{"compound": "Ba2LaTaO6", "space_group": "P2_1/c", "method": "DFT-HSE06", "formation energy [eV per atom]": -3.19}
{"compound": "LaIr2Zn4", "space_group": "P4_2/mnm", "method": "DFT-r2SCAN", "formation energy [eV per atom]": -0.48}
{"compound": "La2Cu2O2TeS", "space_group": "P4mm", "method": "DFT-r2SCAN", "formation energy [eV per atom]": -2.17}
{"compound": "Tl3MgIn3Br8", "space_group": "R-3m", "method": "r2SCAN+rVV10", "formation energy [eV per atom]": -0.95}